Computed values

DFT-r2SCAN predicts that K2Os3O5Cl7 in C2/c has a cohesive energy with spin-orbit coupling of 4.08 eV/atom.